Computed values

Ni3B in #167 (using the Ni3C cell parameters) was studied in rMS-RPBEl, where its density of states within about 0.2 eV of the Fermi level equals 0.476 states/eV per atom.
BaCaZn in P4/nmm was studied in DFT (PBEsol), where its density of states within about 0.2 eV of the Fermi level equals 0.912 states/eV per atom, its shear modulus (Hill average) equals 13.32 GPa, its Young's modulus (Hill average) equals 32.62 GPa, its elastic constant C11 equals 37.79 GPa, its elastic constant C12 equals 11.33 GPa and its elastic constant C13 equals 12.08 GPa.
Within DFT (r2SCAN), Pd3V in #194 (under biaxial strain of -0.75% in the (0001) plane) is found to have a density of states within about 0.2 eV of the Fermi level of 0.635 states/eV per atom, a spin polarisation near the Fermi level of 65.32 %, a largest spin moment on one atom of 1.385 μB, an orbital moment of the most magnetic element of 0.003 μB, an energy relative to the unstrained cell of 1.504 meV/atom and a mean in-plane stress, positive in tension of -2.713 GPa.
Within HISS, InTi3 in #139 is found to have a density of states within about 0.2 eV of the Fermi level of 0.526 states/eV per atom and a mean Fermi velocity of 4.129 10⁵ m/s.
AgAu2CoIn2 in P3m1 was studied in TM, where its density of states within about 0.2 eV of the Fermi level equals 0.572 states/eV per atom.
Within r²SCAN+SOC, AuPd2RhMg4 in #166 (-2% [0001] uniaxial strain) is found to have a density of states within about 0.2 eV of the Fermi level of 0.401 states/eV per atom, an energy relative to the unstrained cell of 3.586 meV/atom and a uniaxial stress, positive in tension of -3.706 GPa.
Within DFT (PBEsol), Al4CuAg3 in #123 is found to have a density of states within about 0.2 eV of the Fermi level of 0.380 states/eV per atom.
the Al2NiRu2Nb (010) surface in #38 (6.3 Å thick film) was studied in r²SCAN+rVV10, where its density of states within about 0.2 eV of the Fermi level equals 0.651 states/eV per atom.
NiRuMoW in #25 was studied in DFT (r2SCAN), where its density of states within about 0.2 eV of the Fermi level equals 0.916 states/eV per atom, its mean Fermi velocity equals 3.540 10⁵ m/s, its Drude plasma energy (mean over directions) equals 5.377 eV and its resistivity times mean free path, ρλ (mean over directions) equals 7.588 10⁻¹⁶ Ω m².
Within DFT-LDA, Fe5Pb in P-3m1 (spins ferromagnetic) is found to have a density of states within about 0.2 eV of the Fermi level of 0.711 states/eV per atom, a spin polarisation near the Fermi level of -22.48 % and a largest spin moment on one atom of 2.448 μB.
Within DFT (PBEsol), Na2Li2RhO4 in C2/m is found to have a density of states within about 0.2 eV of the Fermi level of 0.390 states/eV per atom, a spin polarisation near the Fermi level of -88.89 % and a largest spin moment on one atom of 0.594 μB.
Cd4AuAgZr2 in #38 (using the Zr2AgAuZn4 cell parameters) was studied in DFT (r2SCAN), where its density of states within about 0.2 eV of the Fermi level equals 0.439 states/eV per atom.